Computed values

Calculations on BaAg2ZnPb (Imm2) with HSE yield a unit cell volume of 263.7 Å³, a number of atoms in the cell of 10 and a volume per atom of 26.37 Å³. Calculations on orthorhombic AsBa2F2PRu2 (Imma) with r²SCAN yield a volume of the conventional unit cell (Z = 4) of 641.6 Å³.